## amorphous C:H (43 at.% H, mass density 1.825 g cm⁻³)
r2SCAN+rVV10 results
remark: a learned potential made the glass
pressure: 7.4 GPa

## amorphous C65B35 at 2.583 g/cm³
r2SCAN+rVV10 results
remark: a learned potential made the glass
pressure: 3.2 GPa